crystal & space group & theory & unit-cell volume [Å³] & number of formula units Z \\
\hline
In$_{6}$As$_{4}$SbP & Cm, no. 8 & PET-OMat-S (machine-learned potential) & 724.2 & 2 \\